Compound, Space group, Theory, Result
BaPdAuGe2, P4/nmm, r2SCAN meta-GGA, first-neighbor distance r(Pd–Ge) 2.59 Å; first-neighbor distance r(Au–Ge) 2.68 Å; first-neighbor distance r(Ba–Ge) 3.43 Å
CaMnO2, P4/mmm, r2SCAN+U, first-neighbor distance r(Ca–O) 2.30 Å; first-neighbor distance r(Mn–O) 2.30 Å
Sc3Pd4Cd, R-3m, r2SCAN meta-GGA, first-neighbor distance r(Sc–Pd) 2.71 Å; first-neighbor distance r(Pd–Cd) 2.88 Å
HfNbMo, Amm2, r2SCAN meta-GGA, shortest Mo–Mo distance 2.63 Å; first-neighbor distance r(Nb–Mo) 2.65 Å; first-neighbor distance r(Hf–Mo) 3.09 Å; first-neighbor distance r(Hf–Nb) 3.14 Å
NbVAu, Cm, r2SCAN meta-GGA, first-neighbor distance r(Nb–V) 2.66 Å; first-neighbor distance r(V–Au) 2.73 Å
VO(OH)2, C2/c, r2SCAN+U+rVV10, first-neighbor distance r(O–H) 1.00 Å; first-neighbor distance r(V–O) 1.63 Å
Li10N3I, P-6m2, r2SCAN meta-GGA, first-neighbor distance r(Li–N) 1.96 Å; first-neighbor distance r(Li–I) 2.95 Å
K3NpO4, P2/c, r2SCAN meta-GGA, first-neighbor distance r(Np–O) 2.05 Å; first-neighbor distance r(K–O) 2.61 Å